{"compound": "Y2Pt4Ga3Sn", "space_group": "P-4m2", "method": "r2SCAN", "absorption cross section per particle volume (C_abs/V) for a small sphere immersed in water, 400 to 700 nm [μm²/μm³]": 21, "absorption cross section per particle volume (C_abs/V) for a small sphere immersed in water, 700 to 1350 nm [μm²/μm³]": 5.4}